{"compound": "orthorhombic MgP2", "space_group": "Pna2_1", "method": "GW (G₀W₀@r²SCAN)", "calculated Eg [eV]": 2.3}
{"compound": "tetragonal Mn2SiO5", "space_group": "I4_1/a", "method": "r²SCAN", "calculated Eg [eV]": 0.7}
{"compound": "orthorhombic InGa2BAs4", "space_group": "Pmm2", "method": "CAM-B3LYP", "calculated Eg [eV]": 3.5}
{"compound": "rhombohedral PdZnO2", "space_group": "R-3m", "method": "vdW-DF3-opt2", "calculated Eg [eV]": 0.0}